SevenNet-l3i5 (machine-learned potential) gives WP2 [Cmc21] a conventional cell volume of 179.0 Å³ and a number of formula units Z of 4. B3LYP predicts that forsterite (Mg2SiO4) [Pnma] has a unit cell volume of 294.8 Å³ and a number of atoms in the cell of 28. r2SCAN meta-GGA predicts that Cu₁₆Ta₃Nb₁₂WO₄₈ [Cm] has a volume of the conventional unit cell (Z = 2) of 2194 Å³. r2SCANh predicts that NaB₃O₅ [P2₁/c] has a unit-cell volume of 1187 Å³ and a number of atoms in the cell of 108. optB88-vdW predicts that NbCo₂Cu [Fm-3m] has a unit cell volume (Z = 4) of 199.2 Å³. DFT-LDA predicts that Y3ScO6 [R-3] has a unit cell volume (hexagonal axes, 60 atoms) of 812.4 Å³. r2SCAN meta-GGA gives ZrNb₃O₈ [P-4m2] a conventional cell volume (Z = 1) of 151.2 Å³. PET-OMat-S+D3(BJ) (machine-learned potential) gives Ga4Se3S [Pmc21] a unit cell volume of 381.3 Å³ and a number of formula units Z of 2.